Computed values

- intermetallic Mo2Co5Rh in Amm2, +1% isotropic strain within the (010) plane: PBEsol+DMFT largest lasting moment of a d shell in the paramagnet 0.303 μB, largest instantaneous moment of a d shell 1.777 μB, mass enhancement of the quasiparticles 1.550
- intermetallic ScZrRuFe in F-43m, Ta_Zr center, sublattice concentration 1/8: PBEsol+DMFT largest lasting moment of a d shell in the paramagnet 0.365 μB, largest instantaneous moment of a d shell 1.730 μB
- intermetallic Ti5Cu6Al in Immm: PBEsol+DMFT largest lasting moment of a d shell in the paramagnet 0.727 μB, largest instantaneous moment of a d shell 1.761 μB, mass enhancement of the quasiparticles 1.505
- scheelite-type CaMoO4 in I41/a, Hf_Ca center, sublattice concentration 1/4: PBEsol+DMFT largest lasting moment of a d shell in the paramagnet 0.811 μB, largest instantaneous moment of a d shell 1.640 μB
- intermetallic Ru3Zn in P4/mmm: PBEsol+DMFT largest lasting moment of a d shell in the paramagnet 0.212 μB, largest instantaneous moment of a d shell 1.597 μB, mass enhancement of the quasiparticles 1.263
- intermetallic Fe2CoMn3 in P2/m, -0.5% isotropic strain within the (010) plane: PBEsol+DMFT largest lasting moment of a d shell in the paramagnet 0.800 μB, largest instantaneous moment of a d shell 2.191 μB, mass enhancement of the quasiparticles 1.827
- intermetallic Ni3Pd in I4/mmm, same cell size and shape as Pt3Pd: PBEsol+DMFT largest lasting moment of a d shell in the paramagnet 0.846 μB, largest instantaneous moment of a d shell 1.057 μB, mass enhancement of the quasiparticles 8.078
- Cr4AlGeC2 in P-6m2: PBEsol+DMFT largest lasting moment of a d shell in the paramagnet 0.421 μB, largest instantaneous moment of a d shell 1.953 μB, mass enhancement of the quasiparticles 1.395
- Hf4CrN5 in R-3m: PBEsol+DMFT largest lasting moment of a d shell in the paramagnet 2.231 μB, largest instantaneous moment of a d shell 2.628 μB
- V3Se4 in P-1: PBEsol+DMFT largest lasting moment of a d shell in the paramagnet 2.145 μB, largest instantaneous moment of a d shell 2.574 μB
- Ta2Ti2GeSi in P4mm: PBEsol+DMFT largest lasting moment of a d shell in the paramagnet 0.206 μB, largest instantaneous moment of a d shell 1.650 μB, mass enhancement of the quasiparticles 1.186
- intermetallic TiIrCo4 in F-43m, Nb_Ti center, 25% Nb-doped: PBEsol+DMFT largest lasting moment of a d shell in the paramagnet 0.607 μB, largest instantaneous moment of a d shell 1.738 μB
- HfNbS3Te in P3m1, +0.75% strain applied along the [1-100] axis: PBEsol+DMFT largest lasting moment of a d shell in the paramagnet 0.265 μB, largest instantaneous moment of a d shell 1.694 μB, mass enhancement of the quasiparticles 1.182
- YMoO3 in Pnma: PBEsol+DMFT (remark: not the ground state) largest lasting moment of a d shell in the paramagnet 2.642 μB, largest instantaneous moment of a d shell 2.839 μB
- palladium nickel telluride Pd9Ni2Te in P4/mmm: PBEsol+DMFT largest lasting moment of a d shell in the paramagnet 0.759 μB, largest instantaneous moment of a d shell 1.044 μB
- LiNbO2 in P63/mmc, Ru substituting for Li, 1 in 8: PBEsol+DMFT largest lasting moment of a d shell in the paramagnet 0.833 μB, largest instantaneous moment of a d shell 1.143 μB
- Mn2IrCo2PdAl2 in Pmmm: PBEsol+DMFT largest lasting moment of a d shell in the paramagnet 3.590 μB, largest instantaneous moment of a d shell 3.742 μB
- V4CN3 in P2/m: PBEsol+DMFT largest lasting moment of a d shell in the paramagnet 0.176 μB, largest instantaneous moment of a d shell 1.708 μB, mass enhancement of the quasiparticles 1.285
- Mg3Rh2Cu in P4/mmm, (110) surface, 8.9 Å film: PBEsol+DMFT largest lasting moment of a d shell in the paramagnet 0.073 μB, largest instantaneous moment of a d shell 0.969 μB, mass enhancement of the quasiparticles 1.110
- hafnium zirconium titanium nitride HfZr2TiN4 in Pmm2: PBEsol+DMFT largest lasting moment of a d shell in the paramagnet 0.145 μB, largest instantaneous moment of a d shell 1.440 μB, mass enhancement of the quasiparticles 1.107
- D022 VPt3 in I4/mmm, Sc substituting for Pt (site 2 of 2), 1 in 27: PBEsol+DMFT largest lasting moment of a d shell in the paramagnet 0.868 μB, largest instantaneous moment of a d shell 2.049 μB
- WHfVO6 in P312: PBEsol+DMFT (remark: not the ground state) largest lasting moment of a d shell in the paramagnet 2.772 μB, largest instantaneous moment of a d shell 2.920 μB
- MnFe in Cmmm: PBEsol+DMFT largest lasting moment of a d shell in the paramagnet 0.755 μB, largest instantaneous moment of a d shell 2.190 μB, mass enhancement of the quasiparticles 1.932
- magnesium silver titanium sulfide MgAg2TiS4 in I-4: PBEsol+DMFT largest lasting moment of a d shell in the paramagnet 0.000 μB, largest instantaneous moment of a d shell 1.474 μB